First-principles data

Ga4Mn in Im-3m, no. 229, Sn at infinite dilution by r2SCAN (remark: it replaces Ga) => enthalpy of dissolution per solute atom at saturation 0.59 eV, volume difference relative to the pure host 8.7 Å³ per solute atom